DFT results

Calculations on argyrodite-type Ag7TaS6 [Pc, #7] with r²SCANh yield a volume of the unit cell of 601.2 Å³ and a number of formula units Z of 2.
Calculations on Lu5Pb3Ge [C2/m, #12] with r2SCAN yield a unit cell volume (36 atoms) of 951.1 Å³.
With HSE06, we obtain for Zn4CdS3Se2 [I4mm, #107] a volume of the unit cell of 394.5 Å³ and a number of formula units Z of 2.
Calculations on Cs2AgCl4 [I4/mmm, #139] with HSEsol yield a cell volume (Z = 2) of 445.3 Å³.
Calculations on CaCdSn [P-62m, #189] with PET-MAD-S 1.6 (machine-learned potential) yield a volume of the unit cell (9 atoms) of 238.0 Å³.
With HSE06, we obtain for Cs2ThCl4IBr [Cm, #8] a unit cell volume of 720.2 Å³ and a number of atoms in the cell of 18.
With PBEsol, we obtain for RbMoPO5Cl [P4/nmm] a unit cell volume of 312.7 Å³ and a number of formula units Z of 2.
With r²SCAN+U, we obtain for TiW2O6 [P3m1, #156] a conventional cell volume of 296.7 Å³ and a number of formula units Z of 3.
With MACE-MPA-0 (machine-learned potential), we obtain for IrNi2InB [P4/mmm, #123] a unit cell volume of 64.35 Å³ and a number of formula units Z of 1.
With r²SCAN+U, we obtain for Mn2RhTiO6 [P1, #1] a unit-cell volume of 214.0 Å³, a number of formula units Z of 2 and a volume per atom of 10.70 Å³.
Calculations on PdZnIn [Pnma, #62] with r²SCAN+rVV10 yield a unit cell volume of 200.3 Å³ and a number of atoms in the cell of 12.
With LAK, we obtain for L21 Ni2MnSn a unit-cell volume of 230.9 Å³ and a number of atoms in the cell of 16.
Calculations on W2Pt4Ni3 [C2/m, #12] with r2SCAN yield a unit cell volume (Z = 2) of 246.4 Å³ and a volume per atom of 13.69 Å³.
With PET-OMat-S (machine-learned potential), we obtain for Li2CoRhO4 [C2/m, #12] a unit cell volume of 142.7 Å³ and a number of atoms in the cell of 16.
With GFN1-xTB (tight binding), we obtain for Si3Ge5 [P-43m] a cell volume of 187.4 Å³ and a number of atoms in the cell of 8.
With HSE06, we obtain for MoMnAl [I4mm, #107] a cell volume V of 79.38 Å³ and a number of atoms in the cell of 6.
Calculations on InGa2PAs2 [Imm2, #44] with PBE yield a volume of the unit cell (12 atoms) of 294.3 Å³ and a volume per atom of 24.52 Å³.
With r2SCAN, we obtain for Sr3In2 [I4/mmm, #139] a unit cell volume of 378.9 Å³ and a number of atoms in the cell of 10.
With SevenNet-l3i5 (machine-learned potential), we obtain for PbB2ZrS6 [R-3, #148] a unit cell volume (hexagonal axes, 30 atoms) of 679.7 Å³ and a volume per atom of 22.66 Å³.
With r2SCAN, we obtain for CuAgCdSiS2Te2 [C2] a cell volume V of 398.0 Å³, a number of formula units Z of 2 and a volume per atom of 24.88 Å³.
With r2SCAN, we obtain for FeCu2Al4 [I4/mmm] a cell volume of 195.7 Å³, a number of formula units Z of 2 and a volume per atom of 13.98 Å³.
Calculations on Li2Sn2Te3 [R-3m] with r²SCAN+rVV10 yield a unit cell volume (hexagonal axes) of 1179 Å³ and a number of atoms in the cell of 42.
With MACE-MPA-0 (machine-learned potential), we obtain for NaCr2S4 [P2/m, #10] a volume of the unit cell of 140.6 Å³ and a number of formula units Z of 1.
Calculations on LiBa2CuO4 [P4/mmm, #123] with SevenNet-l3i5 (machine-learned potential) yield a volume of the conventional unit cell (Z = 1) of 127.2 Å³.
Calculations on EuNi2As2 [I4/mmm] with r2SCAN yield a unit cell volume of 168.5 Å³ and a number of atoms in the cell of 10.
With r²SCAN+rVV10, we obtain for LuScS3 [Imm2] a volume of the unit cell (Z = 2) of 225.7 Å³ and a volume per atom of 22.57 Å³.
Calculations on Fr2CuF5 [P4/mmm] with HSE06 yield a volume of the conventional unit cell (8 atoms) of 184.2 Å³.
With r2SCAN, we obtain for Nb4As3 [Cmcm, #63] a unit cell volume (56 atoms) of 980.6 Å³.
With r2SCAN, we obtain for CaFeO2Cl [C2/m] (remark: not the ground state) a unit-cell volume (Z = 4) of 326.5 Å³.
With r2SCAN, we obtain for NaCrP2S6 [Fdd2] a volume of the unit cell of 1889 Å³, a number of formula units Z of 8 and a volume per atom of 23.61 Å³.
With r2SCAN, we obtain for Pt2AuCu3Pd2 [Fmmm, #69] a cell volume V (Z = 4) of 455.6 Å³.
Calculations on SrLaNi4P4 [P4/nmm, #129] with r2SCAN yield a cell volume V of 328.6 Å³ and a number of formula units Z of 2.